Formula  Symmetry  Theory  Volume of the unit cell (Z = 2) [Å³]
tetragonal BiNaTeS  P4/nmm, tetragonal  r2SCAN+rVV10  241.2